First-principles data

Sc4Cu2ZnGa (R-3m) / r²SCAN / unit-cell volume (hexagonal axes, Z = 3) 427.9 Å³ / volume per atom 17.83 Å³
Hf3Ir3Co3AlIn2 (Imm2) / SevenNet-0 (machine-learned potential) / unit-cell volume (Z = 2) 383.0 Å³
Zn4GeO6 (P3) / HSE / unit-cell volume (Z = 1) 146.2 Å³
monoclinic Ag<sub>2</sub>MnTe<sub>2</sub> (Cc) / r²SCANh / unit-cell volume 550.2 Å³ / number of atoms in the cell 20
orthorhombic Sr<sub>3</sub>Pt<sub>2</sub>Cu (Pnma) / r²SCAN / unit-cell volume 643.7 Å³ / number of atoms in the cell 24 / volume per atom 26.82 Å³
tetragonal FeCo<sub>2</sub>Ni (I-4m2) / LDA / unit-cell volume (8 atoms) 81.55 Å³
SrTa2O6 (C2/m) / GGA-PBEsol / unit-cell volume 263.4 Å³ / number of formula units Z 2
C2H8Cl2N4Te2Zn (P-1) / rVV10 / unit-cell volume 595.8 Å³ / number of formula units Z 2
trigonal Ge<sub>3</sub>C (P3m1) / GGA-PBE / unit-cell volume 154.7 Å³ / number of atoms in the cell 8 / volume per atom 19.34 Å³
tetragonal PbCdZn<sub>6</sub>Se<sub>8</sub> (P-42m) / PET-OMat-S (machine-learned potential) / unit-cell volume 420.6 Å³ / number of formula units Z 1
orthorhombic AlNbO<sub>4</sub> (Cmmm) / GGA-PBE / unit-cell volume 127.0 Å³ / number of formula units Z 2
Na2Ta3O6 (P6322) / r²SCAN+rVV10 / unit-cell volume 258.9 Å³ / number of atoms in the cell 22 / volume per atom 11.77 Å³
monoclinic CaGa<sub>2</sub>S<sub>2</sub>Te<sub>2</sub> (C2) / HISS / unit-cell volume (Z = 2) 405.6 Å³ / volume per atom 28.97 Å³
hexagonal LaAgCu (P-6m2) / vdW-DF / unit-cell volume (Z = 1) 73.23 Å³ / volume per atom 24.41 Å³
CsSnSb (P3m1) / PBEsol+D3 / unit-cell volume 116.2 Å³ / number of atoms in the cell 3
chalcopyrite AgInSe<sub>2</sub> / GGA-PBEsol / unit-cell volume 436.6 Å³ / number of formula units Z 4 / volume per atom 27.29 Å³
tetragonal AuAl<sub>3</sub> (I4/mmm) / GGA-PBEsol / unit-cell volume (Z = 2) 129.5 Å³
HfCr2In (P4/mmm) / AM05 (remark: not the ground state) / unit-cell volume (Z = 1) 65.86 Å³
hexagonal Mg<sub>4</sub>P<sub>6</sub>N<sub>12</sub>Te (P6<sub>3</sub>mc) / r²SCAN / unit-cell volume 652.7 Å³ / number of formula units Z 2 / volume per atom 14.19 Å³
orthorhombic Ga<sub>2</sub>Al<sub>2</sub>PSb<sub>2</sub>As (Pmm2) / HSEsol / unit-cell volume (8 atoms) 197.0 Å³ / volume per atom 24.62 Å³
InB2AlP4 (Amm2) / r²SCAN / unit-cell volume 539.5 Å³ / number of formula units Z 4
trigonal W<sub>2</sub>RuNi<sub>2</sub>Si<sub>4</sub> (P3m1) / r²SCAN+rVV10 / unit-cell volume 131.5 Å³ / number of formula units Z 1 / volume per atom 14.61 Å³
Au2SnBi (Pmmn) / PET-OMAD-S (machine-learned potential) / unit-cell volume 189.8 Å³ / number of atoms in the cell 8
WOF3 (Cmcm) / r²SCAN+rVV10 / unit-cell volume (20 atoms) 246.3 Å³